First-principles data

r2SCAN gives cubic scandium sesquioxide a Fröhlich coupling constant α for electrons of 2.31, an electron polaron binding energy E_p of 205 meV, a conduction-band polaron mass of 1.8 m_e, a hole polaron coupling constant (Froehlich alpha) of 4.02, a hole polaron binding energy of 365 meV and a polaron-renormalized hole effective mass of 10 m_e.
r2SCAN predicts that 2H delafossite copper indium oxide has a Fröhlich coupling constant α for electrons of 0.852, an electron polaron binding energy E_p of 52 meV, a conduction-band polaron mass of 0.59 m_e, a hole polaron coupling constant (Froehlich alpha) of 2.28 and a hole polaron binding energy of 144 meV.
r2SCAN predicts that Ga2GeSe (No. 122) has a Fröhlich coupling constant α for electrons of 0.097, an electron polaron binding energy E_p of 2.6 meV, a conduction-band polaron mass of 0.055 m_e, a hole polaron coupling constant (Froehlich alpha) of 0.323, a hole polaron binding energy of 8.5 meV and a polaron-renormalized hole effective mass of 0.62 m_e.
r2SCAN+rVV10 and r2SCAN gives RhBr3 (rhodium bromide) (No. 12) a Fröhlich coupling constant α for electrons of 0.375, an electron polaron binding energy E_p of 8.0 meV, a conduction-band polaron mass of 1.2 m_e, a hole polaron coupling constant (Froehlich alpha) of 0.463, a hole polaron binding energy of 9.6 meV and a polaron-renormalized hole effective mass of 1.8 m_e.